DFT results

According to r²SCAN, Ti$_6$PtTe$_2$ (P-62m) has an asymmetry parameter of the electric field gradient at Te of 0.00. According to r²SCAN+U, cubic Sr$_2$NiMoO$_6$ has an asymmetry parameter of the electric field gradient at Mo of 0.00, an absolute value of eQV_zz/h at the molybdenum nucleus of 0.053 MHz, a position of the highest-frequency peak in the molybdenum NQR spectrum of 0.016 MHz, an electric field gradient (EFG) V$_{zz}$ at oxygen nuclei of 2.63 ×10²¹ V/m², an asymmetry parameter of the electric field gradient at O of 0.00 and an absolute value of eQV_zz/h at the oxygen nucleus of 1.63 MHz. At the r²SCAN level, TaMoIr2 (I4/mmm) shows an asymmetry parameter of the electric field gradient at Ta of 0.00 and an asymmetry parameter of the electric field gradient at Mo of 0.00. According to r²SCAN, Ti$_2$TaPt$_3$ (Imma) has an asymmetry parameter of the electric field gradient at Ta of 0.80. At the r²SCAN level, Ni$_3$VS$_4$ (P-43m) shows an asymmetry parameter of the electric field gradient at S of 0.00, an absolute value of eQV_zz/h at the sulfur nucleus of 9.27 MHz and a position of the highest-frequency peak in the sulfur NQR spectrum of 4.63 MHz. At the r²SCAN level, AgAu5Sb6 (C2/m) shows an asymmetry parameter of the electric field gradient at Ag of 0.23. At the r²SCAN level, Mn2Rh5ZnB2 (No. 127) shows an asymmetry parameter of the electric field gradient at B of 0.18, an absolute value of eQV_zz/h at the boron nucleus of 0.421 MHz and a position of the highest-frequency peak in the boron NQR spectrum of 0.211 MHz. At the r²SCAN level, ScNi$_2$Cu$_4$ (I4/mmm) shows an asymmetry parameter of the electric field gradient at Cu of 0.92, an absolute value of eQV_zz/h at the copper nucleus of 22.3 MHz and a position of the highest-frequency peak in the copper NQR spectrum of 12.6 MHz. According to r²SCAN, TaPt$_6$In (P4/mmm) has an asymmetry parameter of the electric field gradient at Ta of 0.00, an electric field gradient (EFG) V$_{zz}$ at indium nuclei of 3.04 ×10²¹ V/m² and an asymmetry parameter of the electric field gradient at In of 0.00. According to r²SCAN, Mg$_2$Au$_4$ZnAl (R-3m) has an asymmetry parameter of the electric field gradient at Al of 0.00, an absolute value of eQV_zz/h at the aluminum nucleus of 0.586 MHz and a position of the highest-frequency peak in the aluminum NQR spectrum of 0.176 MHz. At the r²SCAN level, NaIn(CO$_3$)$_2$ (R-3) shows an asymmetry parameter of the electric field gradient at C of 0.00, an electric field gradient (EFG) V$_{zz}$ at oxygen nuclei of 12.6 ×10²¹ V/m², an asymmetry parameter of the electric field gradient at O of 0.91, an absolute value of eQV_zz/h at the oxygen nucleus of 7.82 MHz and a position of the highest-frequency peak in the oxygen NQR spectrum of 2.10 MHz. At the r²SCAN level, W$_5$RhIr$_6$ (Immm) shows an asymmetry parameter of the electric field gradient at Rh of 0.96. According to r²SCAN, Sr$_{11}$In$_3$Al$_4$ (Fm-3m) has an asymmetry parameter of the electric field gradient at In of 0.00, an electric field gradient (EFG) V$_{zz}$ at aluminum nuclei of -1.58 ×10²¹ V/m² and an asymmetry parameter of the electric field gradient at Al of 0.00. According to r²SCAN+rVV10, La$_3$GaBr$_3$ (Pm-3m) has an asymmetry parameter of the electric field gradient at Br of 0.00, an absolute value of eQV_zz/h at the bromine nucleus of 43.6 MHz and a position of the highest-frequency peak in the bromine NQR spectrum of 21.8 MHz. At the r²SCAN level, BaSr2Zn (P4/mmm) shows an asymmetry parameter of the electric field gradient at Ba of 0.00, an asymmetry parameter of the electric field gradient at Sr of 0.00, an electric field gradient (EFG) V$_{zz}$ at zinc nuclei of 1.32 ×10²¹ V/m², an asymmetry parameter of the electric field gradient at Zn of 0.00, an absolute value of eQV_zz/h at the zinc nucleus of 3.88 MHz and a position of the highest-frequency peak in the zinc NQR spectrum of 1.16 MHz. According to r²SCAN, LaPd$_4$Au$_2$ (I4/mmm) has an asymmetry parameter of the electric field gradient at La of 0.00, an electric field gradient (EFG) V$_{zz}$ at palladium nuclei of 10.5 ×10²¹ V/m² and an asymmetry parameter of the electric field gradient at Pd of 0.38. At the r²SCAN level, TmOsB$_2$ (Pnma) shows an asymmetry parameter of the electric field gradient at B of 0.98, an absolute value of eQV_zz/h at the boron nucleus of 0.384 MHz and a position of the highest-frequency peak in the boron NQR spectrum of 0.221 MHz. According to r²SCAN, HfPdPt (I4mm) has an asymmetry parameter of the electric field gradient at Hf of 0.00, an electric field gradient (EFG) V$_{zz}$ at palladium nuclei of -9.24 ×10²¹ V/m² and an asymmetry parameter of the electric field gradient at Pd of 0.00. At the r²SCAN level, BaMgIrGa2 (P4/mmm) shows an asymmetry parameter of the electric field gradient at Ba of 0.00, an electric field gradient (EFG) V$_{zz}$ at magnesium nuclei of -5.31 ×10²¹ V/m² and an asymmetry parameter of the electric field gradient at Mg of 0.00. At the r²SCAN+rVV10 level, La2ZnSe4 (Fd-3m) shows an asymmetry parameter of the electric field gradient at Se of 0.00. According to r²SCAN, HfPd6Au (P4/mmm) has an asymmetry parameter of the electric field gradient at Hf of 0.00. According to r²SCAN, MoMnPt$_2$ (P4/mmm) has an asymmetry parameter of the electric field gradient at Mo of 0.00, an electric field gradient (EFG) V$_{zz}$ at manganese nuclei of -0.83 ×10²¹ V/m² and an asymmetry parameter of the electric field gradient at Mn of 0.00. At the r²SCAN level, Sc$_3$IrPd$_2$ (P4/mmm) shows an asymmetry parameter of the electric field gradient at Pd of 0.00. According to r²SCAN, Hf$_2$MnCoIr$_2$Al$_2$ (P-4m2) has an asymmetry parameter of the electric field gradient at Hf of 0.84, an electric field gradient (EFG) V$_{zz}$ at manganese nuclei of 0.32 ×10²¹ V/m² and an asymmetry parameter of the electric field gradient at Mn of 0.00. According to r²SCAN+rVV10, CH$_2$HgN$_5$ (P2$_1$/c) has an asymmetry parameter of the electric field gradient at C of 0.33. According to r²SCAN, LaIrP (P2$_1$3) has an asymmetry parameter of the electric field gradient at La of 0.00, an electric field gradient (EFG) V$_{zz}$ at phosphorus nuclei of -0.44 ×10²¹ V/m² and an asymmetry parameter of the electric field gradient at P of 0.00. According to r²SCAN, Ba$_2$RuPdGa$_6$ (R-3m) has an asymmetry parameter of the electric field gradient at Pd of 0.00, an absolute value of eQV_zz/h at the palladium nucleus of 61.3 MHz, a position of the highest-frequency peak in the palladium NQR spectrum of 18.4 MHz, an electric field gradient (EFG) V$_{zz}$ at gallium nuclei of -10.7 ×10²¹ V/m², an asymmetry parameter of the electric field gradient at Ga of 0.33 and an absolute value of eQV_zz/h at the gallium nucleus of 44.2 MHz. According to r²SCAN+rVV10, BaCaPtAl (R3m) has an asymmetry parameter of the electric field gradient at Al of 0.00.